## Br4F2Tl2U in C2/m, no. 12
r²SCAN+U results
magnetisation: 0.087 T

## a-B22Co24Fe54
r²SCAN results
remark: a learned potential made the glass
harmonic heat capacity (500 K): 0.502 J/(g K)
harmonic heat capacity (600 K): 0.511 J/(g K)

## CaFeLa2O6 in C2/m, no. 12
r²SCAN+U results
remark: has imaginary modes
most imaginary phonon frequency: -78 cm-1
highest phonon frequency: 689 cm-1
highest longitudinal phonon frequency at gamma: 686 cm-1

## Fe14GaTi in Cmmm, no. 65
r²SCAN results
magnetisation: 2.07 T
spin polarisation at Fermi level: -28 %

## Ti3AsN in Cmcm
r²SCAN results
unscreened plasma energy of free electrons: 2.79 eV
least unscreened plasma energy over polarisations: 2.19 eV
lowest plasmon: 20.12 eV
plasmonic quality −ε1/ε2 at 633 nm: 0.10
sunlight absorbed by an opaque piece: 43 %
daylight through a 10 nm film: 26 %

## Cr2NRh in P-6m2, no. 187
r²SCAN+SOC results
magnetic anisotropy constant: 0.58 MJ/m³
magnetic anisotropy energy: 0.081 meV per magnetic atom

## Cu2Mn2Sb4Sr3 in P-3m1, no. 164
r²SCAN+rVV10 results
elastic constant (C11): 109 GPa
elastic constant (C12): 33.2 GPa
elastic constant (C13): 27.0 GPa
elastic constant (C33): 79.1 GPa
elastic constant (C44): 32.2 GPa
elastic constant (C14): 4.9 GPa

## AgCu4(AsO4)3 in C2/c, at 300 K
r²SCAN results
median free path (heat carriers): 17 nm
median speed (heat carriers): 2.2 km/s
median lifetime (heat carriers): 5.5 ps

## Ga3IrPt12 in P4/mmm, no. 123
BEEF-vdW results
remark: doubtful: a missing or small moment may come from starting with too little spin, or none
largest spin moment on one atom: 0.000 μB

## Au6Zn2Ge in C2/m
r²SCAN results
resistivity times mean free path along worst axis: 13.6 ×10⁻¹⁶ Ω m²

## Lu(0001) [P6_3/mmc]/NbSi2(0001) [P6_222]
r²SCAN+rVV10 results
work of separation: 3.50 J/m²
shortest distance across: 2.64 Å
contact potential: -0.513 eV

## C4FeSc3 in Immm, no. 71
r²SCAN results
field gradient Vzz (Fe): 3.22 ×10²¹ V/m²
field gradient's asymmetry (Fe): 0.46
field gradient Vzz (C): 1.15 ×10²¹ V/m²
field gradient's asymmetry (C): 0.79

## C10H10Br2Cl4CuN2 in P-1, no. 2
r²SCAN+rVV10 results
mean Bader charge (N): -1.36 e
mean Bader charge (H): 0.22 e
mean Bader charge (Cu): 0.97 e
mean Bader charge (C): 0.21 e
mean Bader charge (Br): 0.00 e
mean Bader charge (Cl): -0.65 e

## A15 IrV3
r²SCAN results
states at the Fermi level: 0.45 per eV per atom

## K2Y2PuS6 in C2/m
r²SCAN+rVV10 shifted to the HSE06 gap results
refractive index at long wavelengths: 2.16
electronic permittivity: 4.64
refractive index at 589 nm: 2.32
birefringence at long wavelengths: 0.225
birefringence at 589 nm: 0.404
onset of direct absorption at 1 per μm: 2.23 eV

## ferric antimonate (FeSbO4) in I-4m2, no. 119
r²SCAN results
Neel temperature: 336 K
mean field temperature: 841 K
Curie Weiss temperature: -894 K
magnon bandwidth: 92 meV
fastest magnon speed: 38 km/s